Calculations on cubic Cu$_3$V$_4$O$_{12}$ (Im$\bar{3}$, cubic) with r²SCAN yield a unit cell volume of 369.0 Å³, a number of atoms in the cell of 38 and a volume per atom of 9.710 Å³.
Calculations on hübnerite (manganese tungstate) with HSE06 (remark: not the ground state) yield a unit cell volume of 139.3 Å³ and a number of formula units Z of 2.
With r²SCAN, we obtain for orthorhombic CaCu$_2$O$_3$ (Pmmn, orthorhombic) a unit cell volume (Z = 2) of 145.9 Å³.
Calculations on monoclinic C$_{14}$H$_{14}$MnN$_{10}$ (P2$_1$/c, monoclinic) with r²SCAN+rVV10 yield a unit cell volume (78 atoms) of 782.3 Å³.
Calculations on orthorhombic GeSe$_2$ (Pbcn, orthorhombic) with SG4 (remark: doubtful: it relaxed to a cell whose proportions differ from the given one's by over 8%) yield a unit cell volume of 253.1 Å³ and a number of formula units Z of 4.
With r²SCAN, we obtain for Na4WSe4S (P3) a unit cell volume (Z = 7) of 1858 Å³ and a volume per atom of 26.55 Å³.
With r²SCAN, we obtain for tetragonal LiBeP (P4/nmm, tetragonal) a unit cell volume of 78.30 Å³ and a number of formula units Z of 2.
Calculations on wurtzite HgSe with PBEsol yield a unit cell volume of 116.2 Å³, a number of formula units Z of 2 and a volume per atom of 29.05 Å³.
With r²SCAN, we obtain for zinc-blende GaAs (F$\bar{4}$3m, cubic) a unit cell volume of 182.3 Å³ and a number of atoms in the cell of 8.
Calculations on Pd2CuSn (P4/mmm) with PET-OMat-S (machine-learned potential) yield a unit cell volume of 63.15 Å³ and a number of formula units Z of 1.
With HSE06, we obtain for tetragonal Mo$_3$In (P4/mmm, tetragonal) a unit cell volume (Z = 1) of 67.49 Å³ and a volume per atom of 16.87 Å³.
Calculations on InLu5N6 (C2/m) with r²SCAN yield a unit cell volume of 317.5 Å³, a number of atoms in the cell of 24 and a volume per atom of 13.23 Å³.
With PBEsol, we obtain for hexagonal NaIO$_3$ (P6$_3$, hexagonal) a unit cell volume of 163.1 Å³, a number of atoms in the cell of 10 and a volume per atom of 16.31 Å³.
Calculations on orthorhombic BaPdSn$_3$ (Fmm2, orthorhombic) with SOGGA11 yield a unit cell volume of 568.5 Å³, a number of formula units Z of 4 and a volume per atom of 28.43 Å³.
Calculations on tetragonal YVO$_4$ (P4/nbm, tetragonal) with LDA yield a unit cell volume of 134.3 Å³, a number of atoms in the cell of 12 and a volume per atom of 11.19 Å³.
With MACE-MPA-0 (machine-learned potential), we obtain for cubic Pd$_3$Zn (Pm$\bar{3}$m, cubic) a unit cell volume (Z = 1) of 60.48 Å³ and a volume per atom of 15.12 Å³.
Calculations on orthorhombic CsPbBr$_3$ with PBE yield a unit cell volume of 838.4 Å³ and a number of atoms in the cell of 20.
With rev-vdW-DF2, we obtain for AlSCl (P3m1) a unit cell volume (Z = 1) of 70.10 Å³.
With vdW-DF2, we obtain for cubic Mg$_4$TeS$_3$ (P$\bar{4}$3m, cubic) a unit cell volume of 215.5 Å³ and a number of formula units Z of 1.
Calculations on hexagonal ZrBeSi (P6$_3$/mmc, hexagonal) with SCAN yield a unit cell volume (Z = 2) of 86.87 Å³.
With r²SCAN, we obtain for triclinic Na$_2$LiInBr$_2$Cl$_4$ (P1, triclinic) a unit cell volume of 265.4 Å³, a number of atoms in the cell of 10 and a volume per atom of 26.54 Å³.
With r²SCAN, we obtain for trigonal RbNaAg$_2$Te$_2$ (P$\bar{3}$m1, trigonal) a unit cell volume of 179.0 Å³ and a number of formula units Z of 1.
Calculations on tetragonal Al$_3$PAs$_2$ (I$\bar{4}$m2, tetragonal) with PBE yield a unit cell volume of 271.3 Å³ and a number of formula units Z of 2.
With r²SCAN, we obtain for orthorhombic RbLiHfTe$_3$ (Pnma, orthorhombic) a unit cell volume of 800.6 Å³ and a number of atoms in the cell of 24.